Computed values

1. ZrUSrS<sub>6</sub> (P-31c): r2SCAN+rVV10 shortest U–S bond length 2.54 Å, shortest Zr–S bond length 2.55 Å, shortest Sr–S bond length 2.99 Å
2. Sn<sub>3</sub>InAu<sub>4</sub>Ba<sub>2</sub> (P-4m2): r²SCAN shortest Au–Sn bond length 2.75 Å, shortest Au–In bond length 2.83 Å, shortest Ba–Au bond length 3.64 Å
3. HfVGaN (P-3m1): r²SCAN shortest V–N bond length 2.04 Å, shortest Hf–N bond length 2.22 Å, shortest V–Ga bond length 2.72 Å
4. ZrNi4Ru (F-43m): r²SCAN Ni–Ni nearest-neighbor distance 2.35 Å, shortest Ni–Ru bond length 2.78 Å, shortest Zr–Ni bond length 2.79 Å
5. Sc2(CO3)3 (I213): r²SCAN shortest C–O bond length 1.25 Å, shortest Sc–O bond length 2.14 Å
6. Cu<sub>3</sub>Li<sub>2</sub>KAs<sub>2</sub> (R-3m): r²SCAN shortest Cu–As bond length 2.36 Å, shortest Li–As bond length 2.89 Å, shortest K–As bond length 3.41 Å
7. InZnGeAs<sub>3</sub> (Cm): r2SCAN+rVV10 shortest Ge–As bond length 2.40 Å, shortest Zn–As bond length 2.42 Å, shortest In–As bond length 2.61 Å
8. Sn<sub>5</sub>Mn<sub>3</sub>Cl<sub>16</sub> (P1): r2SCAN+U+rVV10 shortest Mn–Cl bond length 2.49 Å, shortest Sn–Cl bond length 2.58 Å
9. TlY2PuO8 (Cmmm): r²SCAN shortest Pu–O bond length 2.00 Å, shortest Tl–O bond length 2.03 Å, shortest Y–O bond length 2.25 Å
10. SrMoO<sub>4</sub> (strontium molybdate(VI)) (C2/m): r²SCAN shortest Mo–O bond length 1.75 Å, shortest Sr–O bond length 2.41 Å
11. Ga<sub>3</sub>Ca<sub>3</sub>Si<sub>2</sub> (Cmcm): r²SCAN Ga–Ga nearest-neighbor distance 2.37 Å, shortest Ga–Si bond length 2.41 Å, shortest Ca–Ga bond length 3.05 Å, shortest Ca–Si bond length 3.08 Å
12. Ca2GaGeP (P21/m): r2SCAN+rVV10 shortest Ga–P bond length 2.27 Å, shortest Ga–Ge bond length 2.47 Å, shortest Ca–P bond length 2.79 Å
13. PuSm<sub>3</sub>Pm<sub>2</sub>N<sub>6</sub> (C2/m): r²SCAN shortest Pu–N bond length 2.45 Å, shortest Sm–N bond length 2.50 Å, shortest Pm–N bond length 2.54 Å
14. AlSiTe<sub>3</sub> (P-31m): r2SCAN+rVV10 Si–Si nearest-neighbor distance 2.28 Å, shortest Si–Te bond length 2.51 Å, shortest Al–Te bond length 2.84 Å
15. CeAu3Al7 (R-3c): r²SCAN shortest Au–Al bond length 2.59 Å, shortest Ce–Au bond length 3.27 Å
16. InVO4 (I41/amd): r²SCAN shortest V–O bond length 1.71 Å, shortest In–O bond length 2.14 Å
17. Sc<sub>5</sub>CaS<sub>6</sub> (C2/m): r²SCAN shortest Sc–S bond length 2.59 Å, shortest Ca–S bond length 2.69 Å
18. Pb<sub>3</sub>Zr<sub>5</sub> (P6<sub>3</sub>/mcm): r²SCAN Zr–Zr nearest-neighbor distance 2.93 Å, shortest Zr–Pb bond length 2.95 Å
19. PtSn(NH3)4Cl6 (Cmce): r2SCAN+rVV10 shortest N–H bond length 1.02 Å, shortest Pt–N bond length 2.05 Å, shortest Sn–Cl bond length 2.43 Å
20. BiSr<sub>8</sub>Sb<sub>3</sub>I<sub>4</sub> (R-3m): r2SCAN+rVV10 shortest Sr–Sb bond length 3.25 Å, shortest Sr–Bi bond length 3.27 Å, shortest Sr–I bond length 3.56 Å
21. Zn<sub>2</sub>Sr<sub>2</sub>O<sub>2</sub>SeS (P3m1): r²SCAN shortest Zn–O bond length 1.89 Å, shortest Sr–O bond length 2.41 Å, shortest Zn–S bond length 2.43 Å, shortest Zn–Se bond length 2.48 Å
22. Sn<sub>2</sub>NiSc<sub>6</sub> (P-62m): r²SCAN shortest Sc–Ni bond length 2.61 Å, shortest Sc–Sn bond length 3.04 Å
23. HfGa<sub>2</sub>PbCl<sub>8</sub> (P2/m): r2SCAN+rVV10 shortest Hf–Cl bond length 2.40 Å, shortest Ga–Cl bond length 2.72 Å, shortest Pb–Cl bond length 2.85 Å
24. Sc6RuRh5 (Cmmm): r²SCAN shortest Sc–Ru bond length 2.76 Å, shortest Sc–Rh bond length 2.77 Å
25. Zn<sub>2</sub>SrAsN (Cmcm): r²SCAN shortest Zn–N bond length 1.89 Å, shortest Zn–As bond length 2.60 Å, shortest Sr–N bond length 2.72 Å
26. NpRb<sub>2</sub>SbTe<sub>4</sub> (P2/m): r2SCAN+rVV10 shortest Sb–Te bond length 3.12 Å, shortest Np–Te bond length 3.16 Å, shortest Rb–Te bond length 3.61 Å
27. Pd<sub>4</sub>Ca<sub>3</sub>Ge<sub>4</sub> (I-43m): r²SCAN shortest Pd–Ge bond length 2.35 Å, shortest Ca–Ge bond length 3.15 Å
28. TlAgSe (P-6m2): r2SCAN+rVV10 shortest Ag–Se bond length 2.60 Å, shortest Tl–Se bond length 3.41 Å
29. SrPdAl3 (Pnma): r²SCAN shortest Pd–Al bond length 2.44 Å, shortest Sr–Al bond length 3.22 Å
30. VTiO<sub>4</sub> (Cmmm): r2SCAN+U shortest V–O bond length 1.90 Å, shortest Ti–O bond length 1.95 Å
31. SrHI (strontium hydride iodide) (P4/nmm): r2SCAN+rVV10 shortest Sr–H bond length 2.51 Å, shortest Sr–I bond length 3.39 Å
32. AuBa<sub>4</sub>I<sub>2</sub>Br (P2/m): r2SCAN+rVV10 shortest Ba–Au bond length 3.23 Å, shortest Ba–Br bond length 3.36 Å, shortest Ba–I bond length 3.52 Å